Calculated properties

Task: estimate the r2SCAN meta-GGA result for Cu3Zn (space group Pmmn).
Answer: hull distance 0.0 meV per atom, cohesive energy 3.36 eV/atom, density of states at the Fermi level 0.25 per eV per atom, unenhanced Sommerfeld coefficient γ 2.40 mJ/(mol K²) and D_calc 8.94 g cm⁻³